Calculated properties

Tl₅Ho₃ (Cmcm, #63)
functional: DFT-r2SCAN
ε″ (interband, 3 eV): 13
ε″ (interband, 5 eV): 7.2